DFT results

With the study of a defect in DD-RSH-CAM (with r²SCAN+rVV10's lattice and size correction), we obtain for an I vacancy in ScI₃ (P6₃/mmc) a deepest defect level from the nearest band edge (DD-RSH-CAM) of 1.00 eV and an anion vacancy donor level below the conduction band minimum (DD-RSH-CAM) of 1.00 eV.